Calculated properties

- TiPd3 [P6_3/mmc, hexagonal]: r2SCAN reflectance at 450 nm 63 %, reflectance at 550 nm 61 %, reflectance at 633 nm 63 %, reflectance at 650 nm 64 %
- La2Ag3ZnIn4 [P-4m2, tetragonal]: r2SCAN reflectance at 450 nm 46 %, reflectance at 550 nm 50 %, reflectance at 633 nm 57 %, reflectance at 650 nm 57 %
- La2Zn7Ga [P-4m2, tetragonal]: r2SCAN reflectance at 450 nm 57 %, reflectance at 550 nm 55 %, reflectance at 633 nm 56 %, reflectance at 650 nm 57 %
- Lu5Ge3C [P6_3/mcm, hexagonal]: r2SCAN reflectance at 450 nm 48 %, reflectance at 550 nm 43 %, reflectance at 633 nm 40 %, reflectance at 650 nm 40 %